DFT results

Task: estimate the DFT (r2SCAN) result for the CaIrIn<sub>2</sub>Ga<sub>2</sub> (100) surface [Pmma, orthorhombic] (a half layer of Ga termination above In).
Answer: γ<sub>surf</sub> 1.27 J m-2

Task: estimate the r2SCAN+rVV10 result for the TlAgTe (001) surface [Pnma, orthorhombic] (Tl termination above Te).
Answer: γ<sub>surf</sub> 0.45 J m-2

Q: What does SevenNet-l3i5 (machine-learned potential) give for the BaAu<sub>2</sub>VSe<sub>4</sub> (010) surface [I222, orthorhombic] (7.8-Å-thick slab)?
A: The γ<sub>surf</sub> is 0.03 J m-2.

Q: What does DFT (r2SCAN) give for the Cu<sub>8</sub>BeAl<sub>7</sub>O<sub>16</sub> (01-12) surface [R-3m, rhombohedral]?
A: The γ<sub>surf</sub> is 0.93 J m-2.

Q: What does r2SCAN+rVV10 give for the β-NaVO<sub>3</sub> (011) surface?
A: The γ<sub>surf</sub> is 0.60 J m-2.

Q: What does DFT (r2SCAN) give for the (111) surface of B2 CoGa [Pm-3m] (ending in half a plane of Co over Ga)?
A: The γ<sub>surf</sub> is 1.79 J m-2.

Task: estimate the r2SCAN+rVV10 result for the BiSc<sub>4</sub>Te<sub>3</sub> (001) surface [I4/mmm, tetragonal].
Answer: γ<sub>surf</sub> 0.52 J m-2

Task: estimate the DFT (r2SCAN) result for the (11-22) surface of Gd5Ge3C [P63/mcm].
Answer: γ<sub>surf</sub> 1.11 J m-2

Q: What does DFT (r2SCAN) give for the TaW<sub>3</sub>C<sub>4</sub> (30-31) surface [P-6m2, hexagonal]?
A: The γ<sub>surf</sub> is 3.53 J m-2.

Task: estimate the r2SCAN+rVV10 result for the KAl<sub>6</sub>O<sub>2</sub>N<sub>5</sub> (001) surface [P-4m2, tetragonal] (remark: may be polar).
Answer: γ<sub>surf</sub> 2.59 J m-2

Q: What does SevenNet-0 (machine-learned potential) give for the (101) surface of V3Fe2 [P4/mmm] (11.2 Å film)?
A: The γ<sub>surf</sub> is 2.43 J m-2.

Task: estimate the DFT (r2SCAN) result for CaBe2Ge2-type PrIr2Si2 (103).
Answer: γ<sub>surf</sub> 1.69 J m-2

Task: estimate the r2SCAN+rVV10 result for a (10-10) slab of (CS<sub>2</sub>)(S<sub>12</sub>) [R-3m, rhombohedral].
Answer: γ<sub>surf</sub> 0.16 J m-2

Task: estimate the DFT (PBEsol) result for the (11-20) surface of Ti4SiC2As [P-6m2] (7.7 Å film).
Answer: γ<sub>surf</sub> 2.40 J m-2

Q: What does r2SCAN+D3(BJ) give for the HfSi<sub>2</sub>C<sub>3</sub> (100) surface [Imm2, orthorhombic] (9.6-Å-thick slab)?
A: The γ<sub>surf</sub> is 2.28 J m-2.

Task: estimate the DFT (r2SCAN) result for the (110) surface of Be2PoSe [I-42d].
Answer: γ<sub>surf</sub> 0.40 J m-2

Task: estimate the DFT (PBEsol) result for the Ni<sub>2</sub>CuZn<sub>2</sub>Al<sub>10</sub> (001) surface [Amm2, orthorhombic] (non-spin-polarized).
Answer: γ<sub>surf</sub> 0.94 J m-2

Q: What does DFT (r2SCAN) give for the (10-16) surface of ScTa2AlB4 [P63/mmc]?
A: The γ<sub>surf</sub> is 2.89 J m-2.

Task: estimate the DFT (r2SCAN) result for the La<sub>3</sub>Nb<sub>8</sub>O<sub>24</sub> (20-1) surface [C2/m, monoclinic].
Answer: γ<sub>surf</sub> 1.05 J m-2

Q: What does DFT (r2SCAN) give for a (111) slab of orthorhombic cobalt zinc boride (Co7ZnB4) [Pmm2, No. 25]?
A: The γ<sub>surf</sub> is 2.06 J m-2.

Task: estimate the r2SCAN+rVV10 result for the (311) surface of SF6 [C2/m].
Answer: γ<sub>surf</sub> 0.12 J m-2

Q: What does r2SCAN+rVV10 give for the AgAs<sub>3</sub> (10-17) surface [R-3m, rhombohedral]?
A: The γ<sub>surf</sub> is 0.50 J m-2.

Task: estimate the r2SCAN+U result for the Mg<sub>14</sub>ZnMnO<sub>16</sub> (001) surface [P4/mmm, tetragonal].
Answer: γ<sub>surf</sub> 1.04 J m-2

Task: estimate the DFT (r2SCAN) result for a (116) slab of tetragonal praseodymium palladium arsenide (PrPd2As2) [I4/mmm, No. 139].
Answer: γ<sub>surf</sub> 0.81 J m-2